Simulation summary

HSE06 with spin–orbit coupling run on CaAgBi [P6_3/mmc, no. 194] finished: undoped carriers of each sign (300 K) = 1.3e+20 per cm³, undoped carriers of each sign (600 K) = 1.4e+20 per cm³, undoped carriers of each sign (900 K) = 1.7e+20 per cm³
HSE06 with spin–orbit coupling run on Ca6Ge2O [Fm-3m, no. 225] finished: undoped carriers of each sign (600 K) = 4.9e+16 per cm³, undoped carriers of each sign (900 K) = 1.3e+18 per cm³
HSE06 with spin–orbit coupling run on BaAg2SnSeS3 [P1, no. 1] finished: undoped carriers of each sign (600 K) = 1.4e+14 per cm³, undoped carriers of each sign (900 K) = 1.4e+16 per cm³
HSE06 with spin–orbit coupling run on KZnAs [P6_3/mmc, no. 194] finished: undoped carriers of each sign (600 K) = 1.4e+14 per cm³, undoped carriers of each sign (900 K) = 1.3e+16 per cm³
r2SCAN with spin–orbit coupling run on Ca3Al2As4 [C2/c, no. 15] finished: undoped carriers of each sign (900 K) = 1.2e+16 per cm³
HSE06 with spin–orbit coupling run on Sn3TeSeS [P2_1/m, no. 11] finished: undoped carriers of each sign (300 K) = 2.4e+14 per cm³, undoped carriers of each sign (600 K) = 1.5e+17 per cm³, undoped carriers of each sign (900 K) = 1.8e+18 per cm³
r2SCAN with spin–orbit coupling run on NaLi5Sn4 [R3m, no. 160] (remark: The undoped crystal's own electrons and holes change the coefficient by 10 μV/K or more up to 10²¹ per cm³ at 300 K, up to 10²¹ at 600 K and up to 10²¹ at 900 K, and the second set's often at heavier doping and lower temperature too. Those values, of which some even have their sign reversed, hang on the overlap, and on giving electrons and holes the same relaxation time. r2SCAN can close a real gap. HSE06 gives these bands no gap) finished: undoped carriers of each sign (300 K) = 1.2e+21 per cm³, undoped carriers of each sign (600 K) = 1.3e+21 per cm³, undoped carriers of each sign (900 K) = 1.3e+21 per cm³
HSE06 with spin–orbit coupling run on pyrite-type PtP2 [Pa-3, no. 205] finished: undoped carriers of each sign (900 K) = 6e+15 per cm³
HSE06 with spin–orbit coupling run on Ge3As2Se6 [R-3m] finished: undoped carriers of each sign (300 K) = 1.5e+15 per cm³, undoped carriers of each sign (600 K) = 5.7e+17 per cm³, undoped carriers of each sign (900 K) = 5.3e+18 per cm³
r2SCAN with spin–orbit coupling run on Cd2As3I [C2/c, no. 15] (remark: The undoped crystal's own electrons and holes change the coefficient by 10 μV/K or more up to 10¹⁸ per cm³ at 900 K, and the second set's often at heavier doping and lower temperature too. Those values hang on the gap, and on giving electrons and holes the same relaxation time. r2SCAN usually makes a gap too narrow. HSE06 gives these bands a gap of 1.44 eV) finished: undoped carriers of each sign (600 K) = 1.1e+15 per cm³, undoped carriers of each sign (900 K) = 9.4e+16 per cm³
r2SCAN with spin–orbit coupling run on Ba5BiSbO2 [P4/mmm, no. 123] (remark: The undoped crystal's own electrons and holes change the coefficient by 10 μV/K or more up to 10¹⁸ per cm³ at 600 K and up to 10¹⁹ at 900 K, and the second set's often at heavier doping and lower temperature too. Those values, of which some even have their sign reversed, hang on the gap, and on giving electrons and holes the same relaxation time. r2SCAN usually makes a gap too narrow. HSE06 gives these bands a gap of 0.52 eV) finished: undoped carriers of each sign (300 K) = 6.1e+15 per cm³, undoped carriers of each sign (600 K) = 5.2e+17 per cm³, undoped carriers of each sign (900 K) = 3.7e+18 per cm³
r2SCAN with spin–orbit coupling run on defect chalcopyrite ZnAl2Te4 finished: undoped carriers of each sign (900 K) = 8e+14 per cm³
HSE06 with spin–orbit coupling run on CdPo [F-43m, no. 216] finished: undoped carriers of each sign (300 K) = 1.6e+18 per cm³, undoped carriers of each sign (600 K) = 5.1e+18 per cm³, undoped carriers of each sign (900 K) = 1e+19 per cm³
r2SCAN with spin–orbit coupling run on Na2CdSn [P6_3/mmc, no. 194] (remark: The undoped crystal's own electrons and holes change the coefficient by 10 μV/K or more up to 10²⁰ per cm³ at 300 K, up to 10²⁰ at 600 K and up to 10²⁰ at 900 K, and the second set's often at heavier doping and lower temperature too. Those values, of which some even have their sign reversed, hang on the overlap, and on giving electrons and holes the same relaxation time. r2SCAN can close a real gap) finished: undoped carriers of each sign (300 K) = 8.7e+19 per cm³, undoped carriers of each sign (600 K) = 1.1e+20 per cm³, undoped carriers of each sign (900 K) = 1.4e+20 per cm³
HSE06 with spin–orbit coupling run on AsP3 [Cm, no. 8] finished: undoped carriers of each sign (300 K) = 5.9e+14 per cm³, undoped carriers of each sign (600 K) = 3.7e+17 per cm³, undoped carriers of each sign (900 K) = 4.2e+18 per cm³
r2SCAN with spin–orbit coupling run on CoPdP [P4/nmm, no. 129] (remark: The undoped crystal's own electrons and holes change the coefficient by 10 μV/K or more up to 10²¹ per cm³ at 300 K, up to 10²¹ at 600 K and up to 10²¹ at 900 K, and the second set's often at heavier doping and lower temperature too. Those values, of which some even have their sign reversed, hang on the overlap, and on giving electrons and holes the same relaxation time. r2SCAN can close a real gap. HSE06 gives these bands no gap) finished: undoped carriers of each sign (300 K) = 9.9e+20 per cm³, undoped carriers of each sign (600 K) = 1.1e+21 per cm³, undoped carriers of each sign (900 K) = 1.4e+21 per cm³